Computed values

formula & space group & method & result & measured \\
\hline
RbOH & #36 & r2SCAN+rVV10 & density 3.73 g/cm³; energy relative to the most stable decomposition products -195 meV atom⁻¹; cohesion energy 3.46 eV per atom & RbOH (P21/m): density = 3.203 g/cm³ (284 K) \\
Mo-Ga compound MoGa$_{3}$ & #139 & r2SCAN & density 8.41 g/cm³; energy relative to the most stable decomposition products 98 meV atom⁻¹; cohesion energy 3.62 eV per atom; N(E$_{F}$) 0.22 per eV per atom & - \\
Ti16Ge7C6 & P3m1 & r2SCAN & density 5.51 g/cm³; energy relative to the most stable decomposition products 143 meV atom⁻¹; cohesion energy 5.85 eV per atom; N(E$_{F}$) 0.54 per eV per atom & - \\
Ge$_{4}$P$_{3}$H$_{7}$ & #1 & r2SCAN & density 2.62 g/cm³; energy relative to the most stable decomposition products 45 meV atom⁻¹; cohesion energy 2.98 eV per atom & - \\